First-principles data

Calculations on Mg2HfO4 (C2/m) (temperature: 300, mass of: Hf, mass: 91.2) with Boltzmann equation in r2SCAN, with Hf's mass set to 91.2 yield a mean lattice thermal conductivity at 300 K by the Boltzmann equation in r2SCAN, with one element's mass changed of 14.65 W/(m K), a lattice thermal conductivity in its best direction at 300 K by the Boltzmann equation in r2SCAN, with one element's mass changed of 18.91 W/(m K), a lattice thermal conductivity in its worst direction at 300 K by the Boltzmann equation in r2SCAN, with one element's mass changed of 9.57 W/(m K), a ratio of the best direction's lattice thermal conductivity to the worst's at 300 K by the Boltzmann equation in r2SCAN, with one element's mass changed of 1.98, a mean lattice thermal conductivity with one isotope of each element at 300 K by the Boltzmann equation in r2SCAN, with one element's mass changed of 14.76 W/(m K) and a mean width of the phonons, as a share of their frequency, at 300 K by the Boltzmann equation in r2SCAN, with one element's mass changed of 1.95 %.
With Boltzmann equation in r2SCAN, with Sr's mass set to 40.1, we obtain for SrSn2O3 (Pnma) (temperature: 300, mass of: Sr, mass: 40.1) a mean lattice thermal conductivity at 300 K by the Boltzmann equation in r2SCAN, with one element's mass changed of 3.53 W/(m K), a lattice thermal conductivity in its best direction at 300 K by the Boltzmann equation in r2SCAN, with one element's mass changed of 6.20 W/(m K), a lattice thermal conductivity in its worst direction at 300 K by the Boltzmann equation in r2SCAN, with one element's mass changed of 1.96 W/(m K), a ratio of the best direction's lattice thermal conductivity to the worst's at 300 K by the Boltzmann equation in r2SCAN, with one element's mass changed of 3.16, a mean lattice thermal conductivity with one isotope of each element at 300 K by the Boltzmann equation in r2SCAN, with one element's mass changed of 3.58 W/(m K) and a mean width of the phonons, as a share of their frequency, at 300 K by the Boltzmann equation in r2SCAN, with one element's mass changed of 3.37 %.